r2SCAN+rVV10 predicts that OsBr5Cl (space group P-1) has an electron band mass of 2.90 m₀.
DFT-r2SCAN predicts that PdSi3P2 (space group P1) has an electron band mass of 0.21 m₀.
rev-vdW-DF2 predicts that Ge2PbCl7F (space group Cm) has an electron band mass of 1.26 m₀.
r2SCAN+rVV10 predicts that YSb3S6 (space group P21/m) has an electron band mass of 0.59 m₀.
r2SCAN+rVV10 gives Ba3In2Se6 (space group C2/c) an electron band mass of 0.27 m₀.
DFT-r2SCAN predicts that Y2MoO4(SeO3)2 (space group P-1) has an electron band mass of 9.80 m₀.
vdW-DF2 predicts that FrLi3S2 (space group P-3m1) has an electron band mass of 0.38 m₀.
DFT-r2SCAN gives Pb3TiO6 (space group Cmc2_1) an electron band mass of 0.79 m₀.
DFT-PBEsol gives CsInZnF6 (space group P312) an electron band mass of 0.61 m₀.
DFT-r2SCAN gives Cs3TlMo2O8 (space group P-3m1) an electron band mass of 3.60 m₀.
DFT-r2SCAN gives Sc2LuAlO6 (space group R-3) an electron band mass of 1.88 m₀.
r2SCAN+rVV10 predicts that PaBrCl3 (space group C2/m) has an electron band mass of 14.00 m₀.